Simulation summary

Calculations on ordered KIn0.5Ga0.5F3 [R-3, rhombohedral] with DFT-r2SCAN yield an energy above hull (E_hull) of 66 meV per atom, a cohesive energy of the solid of 3.99 eV atom⁻¹ and a density of 3.71 g/cc.
With HISS, we obtain for PrLuSe3 [Cmcm] (on the r2SCAN+rVV10 structure) (remark: 4f levels left out) a calculated minimum direct band gap of 1.90 eV.
Calculations on C12H11BrN2O2S [P-1, triclinic] with r2SCAN+rVV10 shifted to the HSE06 gap yield a long-wavelength refractive index of 1.95, a clamped-ion dielectric permittivity ε(∞) of 3.79, a n(589 nm) of 2.12, a birefringence Δn at long wavelengths of 0.683, a birefringence at 589 nm of 1.005 and a direct absorption edge (α = 1 μm⁻¹) of 2.78 eV.
Calculations on the (02-21) face of strontium rhodium oxide Sr4RhO6 [R-3c, rhombohedral] (terminated by O (out of Sr2O2), with Sr2Rh beneath, from the bulk band edges) with DFT-r2SCAN yield a valence band maximum below the vacuum level of 3.10 eV.
Calculations on benitoite-type ZrBaSi3O9 (at 600 K) with DFT-r2SCAN yield an a-axis lattice thermal conductivity of 1.4 W m-1 K-1, a lattice thermal conductivity along the b axis of 1.4 W m-1 K-1 and a κL,c of 2.1 W m-1 K-1.
With DFT-r2SCAN, we obtain for the chromium tungsten osmium sulfide Cr5WOs2S8 [P1, triclinic] a bulk elastic modulus of 147 GPa.
Calculations on the thallium scandium chromium oxide TlScCr2O8 [P-3m1, trigonal] with DFT-r2SCAN yield a basal-plane hole effective mass of 2.0 mₑ and a c-axis hole effective mass of 27 mₑ.
With DFT-r2SCAN, we obtain for Ba4InSn3 [Pmm2] a R at λ = 450 nm of 43 %, a R at λ = 550 nm of 44 %, a R at λ = 633 nm of 43 % and a R at λ = 650 nm of 43 %.
With DFT-r2SCAN, we obtain for SrCmIO6 [P-31c, trigonal] an energy above hull (E_hull) of 27 meV per atom, a cohesive energy of the solid of 4.61 eV atom⁻¹, a density of 6.57 g/cc, a total moment μ_tot of 0.00 μB per formula unit and a SOC-corrected formation energy of -1.940 eV atom⁻¹.
With DFT-r2SCAN, we obtain for MgIr3Al2 intermetallic [P4/mmm, tetragonal] a bulk elastic modulus of 211 GPa.
With DFT-r2SCAN, we obtain for the calcium copper platinum oxide Ca7CuPt2O12 [C2, monoclinic] a number of electrons in occupied 3d states per Cu atom of 9.3, a centre of gravity of the occupied Cu 3d states with respect to the top of the valence band of -2.51 eV, a number of electrons in occupied 5d states per Pt atom of 7.6, a centre of gravity of the occupied Pt 5d states with respect to the top of the valence band of -3.97 eV, a number of electrons in occupied 2p states per O atom of 5.2 and a centre of gravity of the occupied O 2p states with respect to the top of the valence band of -2.89 eV.
Calculations on the molybdenum manganese carbide MoMn2C [C222_1, orthorhombic] with DFT-r2SCAN yield a ΔEf of -0.03 eV atom⁻¹.
With DFT-r2SCAN, we obtain for TiMnFeGa intermetallic [F-43m, cubic] (remark: metallic, and in good metals electrons carry most of the heat) a Pugh's ratio B/G of 1.84, a P-wave velocity VP of 5.28 km s⁻¹, a shear sound velocity of 2.96 km s⁻¹, a Debye sound velocity vD of 3.30 km s⁻¹, a θ_Debye of 410 K and a κ_min of 1.1 W m-1 K-1.
With r2SCAN+DMFT at 600 K with a fixed double counting, we obtain for the titanium iron germanide TiFeGe [P-62m, hexagonal] a minimum of the magnetic-ion character at the VBM and at the CBM (DMFT, 0 if gapless or if the gap is set by a wide band) of 0.00 % and a mean long-time local moment on iron in dynamical mean-field theory of 0.92 μ_B.
With r2SCAN+rVV10, we obtain for an ordered CdSb0.5As0.5(010) slab [P2_12_12_1, orthorhombic] an E_surf of 0.58 J m-2.
Calculations on Li3TiPt4 [I4/mmm] with DFT-r2SCAN yield an absorption cross section per unit volume of a small sphere in water from 400 to 700 nm of 15 μm²/μm³ and an absorption cross section per unit volume of a small sphere in water from 700 to 1350 nm of 3.0 μm²/μm³.
With DFT-r2SCAN, we obtain for PdSe [R3m] a Bader partial charge averaged over Pd sites of 0.20 e and a Bader partial charge averaged over Se sites of -0.20 e.
Calculations on the sodium zirconium oxide Na2ZrO3 [C2/c, monoclinic] with DFT-HSE06 yield a ΔEf of -2.66 eV atom⁻¹.
With r2SCAN+U+rVV10, we obtain for WF5 [C2/c] a bandgap pressure coefficient αP of -7.6 meV/GPa, a calculated volume deformation potential of the band gap aV of 0.16 eV, a calculated volume deformation potential of the minimum direct band gap of 0.34 eV, a fractional change in magnetic moment per fractional change in volume of 0.01 and a bulk modulus B of 21.6 GPa.
With DFT-r2SCAN, we obtain for hexagonal Laves phase Cr2Hf a DOS at the Fermi level of 0.57 per eV per atom.
With DFT-r2SCAN, we obtain for the calcium dysprosium telluride CaDyTe2 [P4/mmm, tetragonal] an average volume per atom of 30.2 Å^3/atom.
With r2SCAN+SOC, we obtain for Zr3MoRh2 [P-3m1] a near-Fermi-level density of states (DOS, window half-width ≈ 0.4 eV) of 0.530 states/eV per atom.
Calculations on the 237Np Mössbauer parameters of rubidium sodium neptunium selenide Rb2NaNpSe4 [P2/m, monoclinic] with r2SCAN+rVV10 yield an isomer shift at Np nuclei (NpAl2 standard) of -11 mm/s.
With DFT-r2SCAN, we obtain for PdY6As2Se3 [C2/m, monoclinic] a shear elastic modulus of 43.0 GPa, a Young's modulus of elasticity of 109 GPa, a Poisson's ratio (μ) of 0.26, a density of 5.83 g/cc, a bulk modulus B of 76.8 GPa and a universal anisotropy of 0.75.
Calculations on the Ag_i defect in non-crystalline Si3N4 (mean over sites) with DFT-r2SCAN (remark: the same calculation in HSE06 failed its lab check in oxides; a learned potential made the glass) yield a double donor level (2+/+) above Ev of -0.48 eV, a donor level (+/0) above Ev of 2.02 eV, an acceptor level (0/-) above Ev of 1.67 eV and a transition level (+/-) above Ev of 1.84 eV.
Calculations on the lithium thallium protactinium selenide LiTl4Pa3Se8 [R-3m, rhombohedral] with r2SCAN+rVV10 yield a principal component of the electric field gradient at the lithium site of 0.00 ×10²¹ V/m².
Calculations on ordered Ga0.6Al0.4P0.4Sb0.6 [R3m, rhombohedral] with r2SCAN+rVV10 yield an average volume per atom of 25.1 Å^3/atom.
Calculations on Cu2AgPS4 [I-42m, tetragonal] with r2SCAN+SOC yield an intrinsic Seebeck coefficient at 900 K with DOS scattering of -859 μV K⁻¹.
With HSE06+SOC, we obtain for free holes in CsGeTaS5 [P-1, triclinic] a thermopower S with 1e+18 carriers/cm³ at 900 K of 757 μV K⁻¹, a thermopower S with 1e+19 carriers/cm³ at 900 K of 560 μV K⁻¹, a thermopower S with 1e+20 carriers/cm³ at 900 K of 363 μV K⁻¹ and a thermopower S with 1e+21 carriers/cm³ at 900 K of 175 μV K⁻¹.
With rVV10, we obtain for InGaBi2S2 [Cm] a G_VRH of 10.41 GPa, a modulus of elasticity (Hill average) of 26.89 GPa and a ν_VRH of 0.292.
With DFT-PBEsol, we obtain for an atomically thin sheet of ordered MoSSe0.5Te0.5 (remark: doubtful) a directional harmonic mean hole mass ⟨1/mh*⟩⁻¹ of 0.712 mₑ.
Calculations on MgH2P2O6·4H2O [P-1, triclinic] with r2SCAN+rVV10 (remark: without LO-TO splitting) yield a highest optical phonon frequency at Γ of 3633 cm⁻¹.